Simulation summary

Calculations on Na4Sc3NpS8 (space group R-3m) with r2SCAN yield a ΔE_hull of 20 meV/atom, a cohesive energy per atom of 4.75 eV atom⁻¹, a mass density of 3.54 g/cm³ and a formation energy E_f calculated with spin–orbit coupling (SOC) of -1.951 eV atom⁻¹. With r2SCAN, we obtain for CaAgAs (space group P4/nmm) an average Ca Bader charge of 1.41 e, an average Ag Bader charge of -0.04 e and an average As Bader charge of -1.37 e. With r²SCAN+rVV10, we obtain for aluminum monosulfide (space group P6₃/mmc) a splitting of the top two valence bands of 0.67 eV. With r2SCAN, we obtain for ferric titanate (space group Cmcm) a shear modulus G of 70 GPa and a Young modulus of 187 GPa. With r2SCAN, we obtain for Zn₅Sc₃ (space group I4/mmm) a worst-axis ρ0λ of 34.2 ×10⁻¹⁶ Ω m². Calculations on TiI₂Cl (space group Cmcm) with r²SCAN+U+rVV10 yield an energy separation to the next valence band of the same spin of 0.00 eV. With HSE06, we obtain for ZrIr2Ni (space group P4/mmm) (remark: without LO-TO splitting) a highest optical phonon frequency at Γ of 232 1/cm. With r2SCAN, we obtain for Mg3Hf2TaN6 (space group C2/m) a Hf 5d partial density of states at the Fermi level per eV per Hf atom of 0.23, a Ta 5d partial density of states at the Fermi level per eV per Ta atom of 0.75 and a N 2p partial density of states at the Fermi level per eV per N atom of 0.075.